{"compound": "La3Mg3TlIn2", "space_group": "P-62m", "method": "r²SCAN", "plasmonic FOM (−Re ε/Im ε) at 633 nm": 0.20, "solar energy absorption of an opaque layer [%]": 40, "light transmittance τ_v of a 10 nm layer [%]": 20, "width of the hyperbolic frequency range [eV]": 0.00, "average interband ε₂ between 800 and 2500 nm": 36}
{"compound": "BaRh2Ga2", "space_group": "Fddd", "method": "r²SCAN", "plasmonic FOM (−Re ε/Im ε) at 633 nm": 0.02, "solar energy absorption of an opaque layer [%]": 47, "light transmittance τ_v of a 10 nm layer [%]": 29, "width of the hyperbolic frequency range [eV]": 0.00, "average interband ε₂ between 800 and 2500 nm": 33}